Calculated properties

MACE-MPA-0 (machine-learned potential) run on MgCd₂SeTe₂ (P3m1, trigonal) finished: unit cell volume = 201.9 Å³, number of formula units Z = 1, volume per atom = 33.65 Å³
DFT (PBEsol) run on hexagonal close-packed Ru finished: unit cell volume (2 atoms) = 26.59 Å³